DFT (PBEsol) gives CaPbTe2 (R-3m, no. 166) a conventional cell volume (hexagonal axes, 12 atoms) of 391.6 Å³.
r2SCAN+rVV10 gives Au5Sn7 (C2/m, no. 12) a conventional cell volume (24 atoms) of 571.4 Å³.
Tersoff (force field) predicts that Ge5Si (P3m1, no. 156) has a conventional cell volume (6 atoms) of 133.0 Å³.
r2SCAN meta-GGA predicts that Ta14TlGa3SnC10 (P3m1, no. 156) has a conventional cell volume of 393.0 Å³, a number of atoms in the cell of 29 and a volume per atom of 13.55 Å³.
rev-vdW-DF2 predicts that W2S3Se (P-3m1, no. 164) has a conventional cell volume of 224.0 Å³ and a number of formula units Z of 2.
MACE-MPA-0 (machine-learned potential) gives YNiSb (F-43m, no. 216) a conventional cell volume (12 atoms) of 259.6 Å³.
DFT (PBEsol) predicts that Rb2CaCd2Te4 (C2/m) has a conventional cell volume (Z = 2) of 630.5 Å³.
r2SCAN+rVV10 gives WCl4 (C2/m, no. 12) a conventional cell volume (20 atoms) of 459.6 Å³ and a volume per atom of 22.98 Å³.